DFT results

We ran r²SCAN+rVV10 shifted to the HSE06 gap on Pb3GaCl7 [C2/m] and found that its principal index of refraction at λ = 589 nm with vibration direction 10° from c is 2.13, its refractive index n for 589 nm light polarised nearly normal to the b–c plane is 2.18 and its index of refraction along b at a wavelength of 589 nm is 2.22.
When RbBe2B3O7 [Pmn2_1, No. 31] is calculated with r²SCAN, the E_hull is 18 meV per atom, the cohesive energy (E_coh) is 6.29 eV per atom and the ρ is 2.75 g/cm^3.
When AlCuSrTe3 [P2_1/m, No. 11] is calculated with r²SCAN+rVV10, the hole mass along the b-axis is 0.19 m_0, the hole effective mass at 13° from [101] is 1.9 m_0 and the hole effective mass at 9° from [10−1] is 10 m_0.
We ran r²SCAN on Au2PtCa [P4/mmm, No. 123] and found that its calcium 3d density of states at the Fermi energy per eV per calcium atom is 0.097, its platinum 5d density of states at the Fermi energy per eV per platinum atom is 0.071 and its gold 5d density of states at the Fermi energy per eV per gold atom is 0.039.
When TiCdK2O4 [I-4, No. 82] is calculated with r²SCAN, the formation energy is -2.26 eV per atom.
We ran HSE on Ge on Sb's site in TbPtSb [F-43m] (remark: 4f levels left out) and found that its (0/-) level relative to the valence band maximum is 0.01 eV and its (0/-) level's depth below the conduction band minimum is 0.80 eV.
When chalcopyrite ZnGeP2 [I-42d] is calculated with AM05, the aggregate shear modulus is 52.0 GPa, the polycrystalline elastic modulus E is 128 GPa, the Poisson's ratio of a randomly oriented polycrystal is 0.234, the single-crystal elastic constant C11 is 129 GPa, the single-crystal elastic constant C12 is 55.6 GPa and the single-crystal elastic constant C13 is 57.1 GPa.
We ran r²SCAN + SOC on scheelite-type ScVO4 [I41/a] and found that its valence-band spin splitting is 0.00 meV, its k-linear spin-splitting coefficient of the valence band is 0.00 eV Å, its conduction-band spin splitting is 0.00 meV and its CB spin-splitting coefficient α is 0.00 eV Å.
When ReTl2Br2Cl4 [I4/mmm, No. 139] is calculated with HSE, the calculated electronic band gap is 2.68 eV.
We ran PET-OMAD-S (machine-learned potential) on CuNiLaCa [Amm2, No. 38] (-4.5% axial strain along [001] at fixed cross-section) (remark: doubtful: it relaxed to a cell whose proportions differ from the given one's by over 8%; without LO-TO splitting) and found that its highest phonon wavenumber at q = 0 (without LO–TO splitting) is 197 1/cm.
We ran r²SCAN on RbSbB2O6 [Cc, No. 9] and found that its frequency ω of the strongest infrared-active mode is 1349 1/cm, its infrared intensity IIR of the strongest IR-active phonon is 2246 km/mol, its total infrared intensity is 8555 km/mol and its highest polar longitudinal optical phonon frequency is 1491 1/cm.
We ran r²SCAN on MgIr4Ge6 [I-42m] and found that its reflectance (λ = 450 nm) is 45 %, its reflectance (λ = 550 nm) is 39 %, its reflectance (λ = 633 nm) is 39 % and its reflectance (λ = 650 nm) is 39 %.
When Be6MgC2N2 [R-3m, No. 166] is calculated with r²SCAN, the ρ is 2.76 g/cm^3, the energy relative to competing phases is 12 meV per atom and the cohesive energy (E_coh) is 5.18 eV per atom.
We ran r²SCAN on HgK2GeS4 [I-42m, No. 121] and found that its formation energy is -0.88 eV per atom.
We ran r²SCAN+rVV10 on Ga3AlNa4O8 [P1, No. 1] and found that its calculated electronic band gap is 3.72 eV.
We ran r²SCAN on CuWTa2 [P4/mmm, No. 123] and found that its tantalum electric field gradient (Vzz) is 7.52 ×10²¹ V/m², its asymmetry parameter of the electric field gradient at Ta is 0.00, its modulus of the tantalum nuclear quadrupole coupling e²Qq/h is 576 MHz, its Ta NQR frequency ν_NQR (highest line) is 124 MHz, its tungsten electric field gradient (Vzz) is 8.50 ×10²¹ V/m² and its asymmetry parameter of the electric field gradient at W is 0.00.